B4 Bi2 Ca1 O10 (P-1) | r²SCAN | ratio of bulk modulus to shear modulus 2.23 | longitudinal wave speed cL 4.37 km/s | S-wave velocity VS 2.32 km/s | mean acoustic wave velocity 2.59 km/s | T_Debye 338 K | κph,min 0.96 W/m·K
Ga4 La2 Pd3 Sc1 (P-4m2) | r²SCAN (remark: metallic, and in good metals electrons carry most of the heat) | ratio of bulk modulus to shear modulus 3.92 | longitudinal wave speed cL 4.12 km/s | S-wave velocity VS 1.80 km/s | mean acoustic wave velocity 2.03 km/s | T_Debye 221 K | κph,min 0.57 W/m·K
TmRh3C (Pm-3m) | r²SCAN (remark: metallic, and in good metals electrons carry most of the heat) | ratio of bulk modulus to shear modulus 2.52 | longitudinal wave speed cL 5.40 km/s | S-wave velocity VS 2.75 km/s | mean acoustic wave velocity 3.08 km/s | T_Debye 381 K | κph,min 1.0 W/m·K
LuNi4As2 (P42/mnm) | r²SCAN (remark: metallic, and in good metals electrons carry most of the heat) | ratio of bulk modulus to shear modulus 2.44 | longitudinal wave speed cL 5.11 km/s | S-wave velocity VS 2.63 km/s | mean acoustic wave velocity 2.95 km/s | T_Debye 368 K | κph,min 1.0 W/m·K
Ca3 Ga7 Pd4 (C2/m) | r²SCAN (remark: metallic, and in good metals electrons carry most of the heat) | ratio of bulk modulus to shear modulus 2.74 | longitudinal wave speed cL 4.37 km/s | S-wave velocity VS 2.17 km/s | mean acoustic wave velocity 2.43 km/s | T_Debye 274 K | κph,min 0.69 W/m·K
F6 Mn1 Sn1 V1 (P-31c) | r2SCAN+U | ratio of bulk modulus to shear modulus 3.73 | longitudinal wave speed cL 4.73 km/s | S-wave velocity VS 2.10 km/s | mean acoustic wave velocity 2.37 km/s | T_Debye 287 K | κph,min 0.82 W/m·K
As1 Cr1 Mn1 O6 (P42nm) | r2SCAN+U | ratio of bulk modulus to shear modulus 1.85 | longitudinal wave speed cL 8.74 km/s | S-wave velocity VS 4.90 km/s | mean acoustic wave velocity 5.45 km/s | T_Debye 769 K | κph,min 2.3 W/m·K
Ni1 Rh1 Ta4 (I422) | r²SCAN (remark: metallic, and in good metals electrons carry most of the heat) | ratio of bulk modulus to shear modulus 3.00 | longitudinal wave speed cL 4.75 km/s | S-wave velocity VS 2.28 km/s | mean acoustic wave velocity 2.56 km/s | T_Debye 301 K | κph,min 0.81 W/m·K
Ga2Nb3S6 (R32) | r2SCAN+rVV10 (remark: metallic, and in good metals electrons carry most of the heat) | ratio of bulk modulus to shear modulus 1.34 | longitudinal wave speed cL 4.13 km/s | S-wave velocity VS 2.53 km/s | mean acoustic wave velocity 2.79 km/s | T_Debye 303 K | κph,min 0.68 W/m·K
tetragonal sodium tetrathioantimonate (P-421c) | r²SCAN | ratio of bulk modulus to shear modulus 2.50 | longitudinal wave speed cL 3.55 km/s | S-wave velocity VS 1.81 km/s | mean acoustic wave velocity 2.03 km/s | T_Debye 212 K | κph,min 0.49 W/m·K
Ca2 Nb1 Ni1 O6 (P21/m) | r2SCAN+U | ratio of bulk modulus to shear modulus 2.45 | longitudinal wave speed cL 7.18 km/s | S-wave velocity VS 3.69 km/s | mean acoustic wave velocity 4.13 km/s | T_Debye 546 K | κph,min 1.6 W/m·K
Ba3 Ge4 Mg7 (C2/m) | r²SCAN (remark: metallic, and in good metals electrons carry most of the heat) | ratio of bulk modulus to shear modulus 1.41 | longitudinal wave speed cL 4.41 km/s | S-wave velocity VS 2.66 km/s | mean acoustic wave velocity 2.94 km/s | T_Debye 295 K | κph,min 0.62 W/m·K
Mn2 Pd8 Sn1 (C2/m) | r²SCAN (remark: metallic, and in good metals electrons carry most of the heat) | ratio of bulk modulus to shear modulus 3.03 | longitudinal wave speed cL 4.65 km/s | S-wave velocity VS 2.23 km/s | mean acoustic wave velocity 2.50 km/s | T_Debye 300 K | κph,min 0.82 W/m·K
Co1 Ga3 Y1 (Pm-3m) | r²SCAN (remark: metallic, and in good metals electrons carry most of the heat) | ratio of bulk modulus to shear modulus 1.60 | longitudinal wave speed cL 4.99 km/s | S-wave velocity VS 2.91 km/s | mean acoustic wave velocity 3.23 km/s | T_Debye 377 K | κph,min 0.92 W/m·K
Ag2 S1 Te2 (C2/m) | r2SCAN+rVV10 (remark: metallic, and in good metals electrons carry most of the heat) | ratio of bulk modulus to shear modulus 6.82 | longitudinal wave speed cL 3.16 km/s | S-wave velocity VS 1.11 km/s | mean acoustic wave velocity 1.26 km/s | T_Debye 125 K | κph,min 0.33 W/m·K
ScMgIr2 (P4/mmm) | r²SCAN (remark: metallic, and in good metals electrons carry most of the heat) | ratio of bulk modulus to shear modulus 1.97 | longitudinal wave speed cL 4.84 km/s | S-wave velocity VS 2.66 km/s | mean acoustic wave velocity 2.97 km/s | T_Debye 354 K | κph,min 0.91 W/m·K
Bi1 In1 Ti4 (Cmmm) | r²SCAN (remark: metallic, and in good metals electrons carry most of the heat) | ratio of bulk modulus to shear modulus 3.01 | longitudinal wave speed cL 4.40 km/s | S-wave velocity VS 2.11 km/s | mean acoustic wave velocity 2.37 km/s | T_Debye 265 K | κph,min 0.68 W/m·K
Ge2 Ni1 Sc1 (Immm) | r²SCAN (remark: metallic, and in good metals electrons carry most of the heat) | ratio of bulk modulus to shear modulus 2.20 | longitudinal wave speed cL 5.46 km/s | S-wave velocity VS 2.91 km/s | mean acoustic wave velocity 3.25 km/s | T_Debye 383 K | κph,min 0.98 W/m·K
Ga2 Nb1 Pt1 (P4/mmm) | r²SCAN (remark: metallic, and in good metals electrons carry most of the heat) | ratio of bulk modulus to shear modulus 3.06 | longitudinal wave speed cL 4.72 km/s | S-wave velocity VS 2.25 km/s | mean acoustic wave velocity 2.53 km/s | T_Debye 302 K | κph,min 0.82 W/m·K
quaternary Heusler MnFeNiGa | r²SCAN (remark: metallic, and in good metals electrons carry most of the heat) | ratio of bulk modulus to shear modulus 2.16 | longitudinal wave speed cL 5.21 km/s | S-wave velocity VS 2.79 km/s | mean acoustic wave velocity 3.11 km/s | T_Debye 403 K | κph,min 1.1 W/m·K
Ca1 Ir1 O6 Zn2 (C2/c) | r²SCAN | ratio of bulk modulus to shear modulus 3.25 | longitudinal wave speed cL 5.58 km/s | S-wave velocity VS 2.61 km/s | mean acoustic wave velocity 2.94 km/s | T_Debye 379 K | κph,min 1.1 W/m·K
Hf1 Rh6 V1 (P4/mmm) | r²SCAN (remark: metallic, and in good metals electrons carry most of the heat) | ratio of bulk modulus to shear modulus 1.80 | longitudinal wave speed cL 6.03 km/s | S-wave velocity VS 3.41 km/s | mean acoustic wave velocity 3.79 km/s | T_Debye 466 K | κph,min 1.2 W/m·K
N1 Pt1 Ti3 (I4/mcm) | r²SCAN (remark: metallic, and in good metals electrons carry most of the heat) | ratio of bulk modulus to shear modulus 2.24 | longitudinal wave speed cL 6.27 km/s | S-wave velocity VS 3.31 km/s | mean acoustic wave velocity 3.71 km/s | T_Debye 462 K | κph,min 1.3 W/m·K
Ca1 Ge1 Rh2 Si1 (I4mm) | r²SCAN (remark: metallic, and in good metals electrons carry most of the heat) | ratio of bulk modulus to shear modulus 1.65 | longitudinal wave speed cL 5.72 km/s | S-wave velocity VS 3.31 km/s | mean acoustic wave velocity 3.68 km/s | T_Debye 424 K | κph,min 1.0 W/m·K
Mn6 Si6 Zr1 (P6/mmm) | r²SCAN (remark: metallic, and in good metals electrons carry most of the heat) | ratio of bulk modulus to shear modulus 1.32 | longitudinal wave speed cL 7.76 km/s | S-wave velocity VS 4.77 km/s | mean acoustic wave velocity 5.26 km/s | T_Debye 666 K | κph,min 1.7 W/m·K
Ni1 O8 Pd1 V2 (P-3m1) | r2SCAN+U | ratio of bulk modulus to shear modulus 2.92 | longitudinal wave speed cL 6.29 km/s | S-wave velocity VS 3.05 km/s | mean acoustic wave velocity 3.43 km/s | T_Debye 441 K | κph,min 1.3 W/m·K
Ca2 Cr1 N3 (C2/c) | r²SCAN | ratio of bulk modulus to shear modulus 1.89 | longitudinal wave speed cL 6.91 km/s | S-wave velocity VS 3.84 km/s | mean acoustic wave velocity 4.28 km/s | T_Debye 534 K | κph,min 1.4 W/m·K
Ru1 Ti1 Zn4 (F-43m) | r²SCAN | ratio of bulk modulus to shear modulus 1.71 | longitudinal wave speed cL 5.81 km/s | S-wave velocity VS 3.33 km/s | mean acoustic wave velocity 3.70 km/s | T_Debye 462 K | κph,min 1.2 W/m·K
Y4Mg5Ag (C2/m) | r²SCAN (remark: metallic, and in good metals electrons carry most of the heat) | ratio of bulk modulus to shear modulus 1.84 | longitudinal wave speed cL 4.61 km/s | S-wave velocity VS 2.59 km/s | mean acoustic wave velocity 2.88 km/s | T_Debye 290 K | κph,min 0.62 W/m·K
Co1 Mg1 Si1 (Pnma) | r²SCAN (remark: metallic, and in good metals electrons carry most of the heat) | ratio of bulk modulus to shear modulus 1.95 | longitudinal wave speed cL 6.93 km/s | S-wave velocity VS 3.82 km/s | mean acoustic wave velocity 4.26 km/s | T_Debye 530 K | κph,min 1.4 W/m·K
Ag1 Cl6 Cu2 (P-1) | r2SCAN+rVV10 | ratio of bulk modulus to shear modulus 1.79 | longitudinal wave speed cL 3.33 km/s | S-wave velocity VS 1.88 km/s | mean acoustic wave velocity 2.09 km/s | T_Debye 223 K | κph,min 0.50 W/m·K
tin(II) sulfate (P-1) | r2SCAN+rVV10 | ratio of bulk modulus to shear modulus 1.94 | longitudinal wave speed cL 3.37 km/s | S-wave velocity VS 1.87 km/s | mean acoustic wave velocity 2.08 km/s | T_Debye 255 K | κph,min 0.67 W/m·K